First-principles data

Crystal, Symmetry, Theory, Result
Ag(C8H6ON4S)(PF6), No. 8, r²SCAN, "refractive index n for polarisation along θ = 17° from z, φ = 0° from x 1.626; refractive index n for polarisation along θ = 73° from z, φ = 180° from x 1.776; refractive index for light polarized along the b axis 1.861"
I-copper tungsten sulfide, -, r2SCAN and r2SCAN+rVV10, ordinary index of refraction no (E ⊥ c) 2.652; nc 2.204